Pa(SO4)2F (space group P-3m1) | r2SCAN + spin-orbit coupling | spin splitting of the valence band 0.00 meV | spin-splitting parameter α of the valence band 0.00 eV Å | conduction-band spin splitting 0.00 meV | spin-splitting parameter α of the conduction band 0.00 eV Å